According to DFT-r2SCAN, MgB2C2 in Cmce has a vibrational entropy (50 K) of 1.0 J/(mol K), a vibrational entropy (100 K) of 6.5 J/(mol K), a vibrational entropy (200 K) of 25.0 J/(mol K), a vibrational entropy (298 K) of 45.5 J/(mol K), a vibrational entropy (600 K) of 102.5 J/(mol K) and a vibrational entropy (1000 K) of 157.0 J/(mol K). At the DFT-r2SCAN level, Y<sub>7</sub>Zn<sub>3</sub> in Amm2 shows an energy above hull of 117 meV/atom, a cohesive energy of 3.45 eV/atom, a states at Fermi level of 1.03 per eV per atom, an unenhanced Sommerfeld coefficient of 24.2 mJ/(mol K²) and a density of 5.09 g/cm³. According to r2SCAN+rVV10, GeSbS in Pnna has an isochoric heat capacity (50 K) of 25.2 J/(mol K), an isochoric heat capacity (100 K) of 45.6 J/(mol K), an isochoric heat capacity (200 K) of 63.3 J/(mol K), an isochoric heat capacity (298 K) of 69.0 J/(mol K), an isochoric heat capacity (600 K) of 73.2 J/(mol K) and an isochoric heat capacity (1000 K) of 74.4 J/(mol K). According to DFT-r2SCAN, Ba<sub>2</sub>Pd<sub>6</sub>GaSi in C2/m has an energy above hull of 23 meV/atom, a cohesive energy of 4.31 eV/atom, a states at Fermi level of 0.36 per eV per atom, an unenhanced Sommerfeld coefficient of 8.4 mJ/(mol K²) and a density of 7.84 g/cm³. According to PBEsol+DMFT, CoPdNi<sub>3</sub> in Imm2 (+2.4% uniaxial strain along [001]) has an electronic heat capacity coefficient γ of 136.60 mJ/(mol K²). At the DFT-r2SCAN level, Ca5Ag4Au in P4/mmm shows an energy above hull of 31 meV/atom, a cohesive energy of 2.92 eV/atom, a states at Fermi level of 0.76 per eV per atom, an unenhanced Sommerfeld coefficient of 18.0 mJ/(mol K²), a density of 5.57 g/cm³ and a formation energy with spin-orbit coupling of -0.390 eV/atom. At the PBEsol+DMFT level, Co3RuAl4 in Im-3m shows an electronic heat capacity coefficient γ of 5.944 mJ/(mol K²). At the r2SCAN+U level, AuCrF<sub>6</sub> in R-3 shows an isochoric heat capacity (50 K) of 32.0 J/(mol K), an isochoric heat capacity (100 K) of 79.2 J/(mol K), an isochoric heat capacity (200 K) of 140.0 J/(mol K), an isochoric heat capacity (298 K) of 166.4 J/(mol K), an isochoric heat capacity (600 K) of 190.4 J/(mol K) and an isochoric heat capacity (1000 K) of 196.0 J/(mol K). At the PBEsol+DMFT at 600 K with a fixed double counting level, TiTaMn<sub>4</sub> in F-43m (double counting: fixed, bands: pbesol, kelvin: 600) shows a magnetic ions' share of the states at the poorer edge of the gap by DMFT, taken as 0 if there is no gap or a wide band sets it of 0.00 % and an electronic heat capacity coefficient by DMFT of 53.4 mJ/(mol K²). According to DFT-r2SCAN, Fe4TmB in P6/mmm, hexagonal has an energy above hull of 21 meV/atom, a states at Fermi level of 0.37 per eV per atom, an unenhanced Sommerfeld coefficient of 5.22 mJ/(mol K²), a density of 8.70 g/cm³ and a net moment without 4f moments of 8.37 μB per formula unit. At the DFT-r2SCAN level, Mg<sub>4</sub>In<sub>3</sub>Ga<sub>2</sub> in C2/m shows an energy above hull of 41 meV/atom, a cohesive energy of 2.30 eV/atom, a states at Fermi level of 0.30 per eV per atom, an unenhanced Sommerfeld coefficient of 6.39 mJ/(mol K²) and a density of 4.90 g/cm³. At the PBEsol+DMFT level, FeGe2 in I4/mcm (+2% uniaxial strain along [100]) shows an electronic heat capacity coefficient γ of 34.68 mJ/(mol K²). According to DFT-r2SCAN, La<sub>2</sub>AgAuGe<sub>2</sub> in P-6m2 has an energy above hull of 6 meV/atom, a cohesive energy of 4.49 eV/atom, a states at Fermi level of 0.16 per eV per atom, an unenhanced Sommerfeld coefficient of 2.22 mJ/(mol K²), a density of 8.36 g/cm³ and a formation energy with spin-orbit coupling of -0.852 eV/atom. At the DFT-r2SCAN level, Y<sub>3</sub>Ir<sub>2</sub>PdSn<sub>3</sub> in P-62m shows an energy above hull of 21 meV/atom, a cohesive energy of 5.42 eV/atom, a states at Fermi level of 0.38 per eV per atom, an unenhanced Sommerfeld coefficient of 8.01 mJ/(mol K²), a density of 9.69 g/cm³ and a formation energy with spin-orbit coupling of -0.912 eV/atom. According to r2SCAN+rVV10, H<sub>3</sub>O<sub>2</sub> in C2/c has a vibrational entropy (50 K) of 6.5 J/(mol K), a vibrational entropy (100 K) of 19.5 J/(mol K), a vibrational entropy (200 K) of 42.0 J/(mol K), a vibrational entropy (298 K) of 61.0 J/(mol K), a vibrational entropy (600 K) of 106.5 J/(mol K) and a vibrational entropy (1000 K) of 150.5 J/(mol K). According to PBEsol+DMFT, TiNb2TaC4 in Pmm2 has an electronic heat capacity coefficient γ of 7.496 mJ/(mol K²). At the DFT-r2SCAN level, BaCa2Y6O12 in P-6 shows a vibrational entropy (50 K) of 29 J/(mol K), a vibrational entropy (100 K) of 118 J/(mol K), a vibrational entropy (200 K) of 313 J/(mol K), a vibrational entropy (298 K) of 472 J/(mol K), a vibrational entropy (600 K) of 802 J/(mol K) and a vibrational entropy (1000 K) of 1063 J/(mol K). At the r2SCAN, harmonic level, Ba<sub>3</sub>Ti<sub>2</sub>O<sub>7</sub> in Fmm2 shows a ratio of the lowest phonon gap's upper edge to its lower (1 if there is no gap) by r2SCAN of 1.06, a zero-point energy by r2SCAN of 54.9 meV per atom and a vibrational entropy at 298 K by r2SCAN of 278 J/(mol K). According to DFT-r2SCAN, CeNiGa<sub>6</sub> in P4/mmm has an energy above hull of 0.0 meV/atom, a cohesive energy of 3.70 eV/atom, a states at Fermi level of 0.38 per eV per atom, an unenhanced Sommerfeld coefficient of 7.28 mJ/(mol K²) and a density of 7.24 g/cm³. At the DFT-r2SCAN level, Mg<sub>2</sub>Rh<sub>9</sub>Ir in P4/mmm shows an energy above hull of 64 meV/atom, a cohesive energy of 5.10 eV/atom, a states at Fermi level of 1.02 per eV per atom, an unenhanced Sommerfeld coefficient of 28.8 mJ/(mol K²), a density of 11.46 g/cm³ and a formation energy with spin-orbit coupling of -0.145 eV/atom. According to DFT-r2SCAN, NiRh<sub>6</sub>Al<sub>5</sub> in Cmmm has an energy above hull of 0.0 meV/atom, a cohesive energy of 5.59 eV/atom, a states at Fermi level of 0.23 per eV per atom, an unenhanced Sommerfeld coefficient of 6.6 mJ/(mol K²) and a density of 8.58 g/cm³. At the r2SCAN+rVV10 level, La<sub>6</sub>BiSb<sub>3</sub>As<sub>2</sub> in C2/m shows an energy above hull of 23 meV/atom, a cohesive energy of 5.10 eV/atom, a states at Fermi level of 0.07 per eV per atom, an unenhanced Sommerfeld coefficient of 1.9 mJ/(mol K²), a density of 6.49 g/cm³ and a formation energy with spin-orbit coupling of -1.569 eV/atom. At the PBEsol+DMFT level, a thin film exposing the (111) face of Y<sub>2</sub>FeGa<sub>6</sub> (about 15 Å thick (on the ordered crystal's own axes), with Zn for the outermost Ga) shows an electronic heat capacity coefficient γ of 31.671 mJ/(mol K²). At the r2SCAN+rVV10 level, BaAu<sub>2</sub>SnSe<sub>3</sub>S in P1 shows an isochoric heat capacity (50 K) of 97.6 J/(mol K), an isochoric heat capacity (100 K) of 148.0 J/(mol K), an isochoric heat capacity (200 K) of 181.6 J/(mol K), an isochoric heat capacity (298 K) of 191.2 J/(mol K), an isochoric heat capacity (600 K) of 197.6 J/(mol K) and an isochoric heat capacity (1000 K) of 198.4 J/(mol K).